Formula & Symmetry & Method & Result \\
\hline
RhGaCoS$_4$ & #91 & r2SCAN meta-GGA & V$_{zz}$(Co) -2.52 ×10²¹ V/m²; cobalt electric field gradient (EFG) asymmetry parameter 0.42; magnitude of the Co quadrupole coupling constant 25.6 MHz; highest zero-field quadrupole resonance frequency of the Co nuclei 5.39 MHz; V$_{zz}$(Ga) -1.08 ×10²¹ V/m²; gallium electric field gradient (EFG) asymmetry parameter 0.95 \\
CoMgY$_2$La & #123 & r2SCAN meta-GGA & V$_{zz}$(La) 12.6 ×10²¹ V/m²; lanthanum electric field gradient (EFG) asymmetry parameter 0.00; magnitude of the La quadrupole coupling constant 62.7 MHz; highest zero-field quadrupole resonance frequency of the La nuclei 13.4 MHz; V$_{zz}$(Y) -9.16 ×10²¹ V/m²; yttrium electric field gradient (EFG) asymmetry parameter 0.38 \\
Cd$_5$Zr$_2$Li & #139 & r2SCAN meta-GGA & V$_{zz}$(Li) 0.01 ×10²¹ V/m²; V$_{zz}$(Zr) 3.94 ×10²¹ V/m²; zirconium electric field gradient (EFG) asymmetry parameter 0.02; magnitude of the Zr quadrupole coupling constant 16.8 MHz; highest zero-field quadrupole resonance frequency of the Zr nuclei 5.03 MHz \\
Rh$_6$TiMg$_5$ & #65 & r2SCAN meta-GGA & V$_{zz}$(Ti) 0.33 ×10²¹ V/m²; titanium electric field gradient (EFG) asymmetry parameter 0.32; magnitude of the Ti quadrupole coupling constant 1.98 MHz; highest zero-field quadrupole resonance frequency of the Ti nuclei 0.420 MHz \\
ordered ZnGeAs$_{1.5}$P$_{0.5}$ & #5 & r2SCAN meta-GGA & V$_{zz}$(Zn) -1.47 ×10²¹ V/m²; zinc electric field gradient (EFG) asymmetry parameter 0.70; magnitude of the Zn quadrupole coupling constant 4.34 MHz; highest zero-field quadrupole resonance frequency of the Zn nuclei 1.21 MHz; V$_{zz}$(Ge) 0.42 ×10²¹ V/m²; germanium electric field gradient (EFG) asymmetry parameter 0.72 \\
MgNa$_2$SiO$_4$ & #33 & r2SCAN meta-GGA & V$_{zz}$(Mg) -0.40 ×10²¹ V/m²; magnesium electric field gradient (EFG) asymmetry parameter 0.72; magnitude of the Mg quadrupole coupling constant 1.91 MHz; highest zero-field quadrupole resonance frequency of the Mg nuclei 0.528 MHz; V$_{zz}$(Si) 0.28 ×10²¹ V/m²; silicon electric field gradient (EFG) asymmetry parameter 0.83 \\
Mn$_{20}$W$_3$C$_6$ & #166 & r2SCAN meta-GGA & V$_{zz}$(C) 0.58 ×10²¹ V/m²; carbon electric field gradient (EFG) asymmetry parameter 0.77 \\
TiSr$_2$Rb$_4$As$_4$ & #9 & r2SCAN+rVV10 & V$_{zz}$(Ti) -1.19 ×10²¹ V/m²; titanium electric field gradient (EFG) asymmetry parameter 0.34; magnitude of the Ti quadrupole coupling constant 7.10 MHz; highest zero-field quadrupole resonance frequency of the Ti nuclei 1.50 MHz \\
Rb2UCl5 & Pnma & r2SCAN+U & V$_{zz}$(Rb) 1.92 ×10²¹ V/m²; rubidium electric field gradient (EFG) asymmetry parameter 0.96; magnitude of the Rb quadrupole coupling constant 6.19 MHz; highest zero-field quadrupole resonance frequency of the Rb nuclei 3.54 MHz \\
ZrLa & #57 & r2SCAN meta-GGA & V$_{zz}$(La) -5.46 ×10²¹ V/m²; lanthanum electric field gradient (EFG) asymmetry parameter 0.17; magnitude of the La quadrupole coupling constant 27.2 MHz; highest zero-field quadrupole resonance frequency of the La nuclei 5.81 MHz; V$_{zz}$(Zr) 6.10 ×10²¹ V/m²; zirconium electric field gradient (EFG) asymmetry parameter 0.19 \\
MoSnMgO$_6$ & #102 & r2SCAN meta-GGA & V$_{zz}$(Mo) -2.94 ×10²¹ V/m²; molybdenum electric field gradient (EFG) asymmetry parameter 0.79; magnitude of the Mo quadrupole coupling constant 1.56 MHz; highest zero-field quadrupole resonance frequency of the Mo nuclei 0.428 MHz \\
AuHgCsSe$_2$ & #67 & r2SCAN+rVV10 & V$_{zz}$(Cs) -1.28 ×10²¹ V/m²; cesium electric field gradient (EFG) asymmetry parameter 0.29; magnitude of the Cs quadrupole coupling constant 0.106 MHz; highest zero-field quadrupole resonance frequency of the Cs nuclei 0.022 MHz; V$_{zz}$(Se) 4.93 ×10²¹ V/m²; selenium electric field gradient (EFG) asymmetry parameter 0.97 \\